Calculated properties

When rutile germanium dioxide (carriers: electrons) is calculated with full matrix elements in PBEsol, on HSE06's bands, the full-matrix-element electron mobility is 410 cm²/(V s).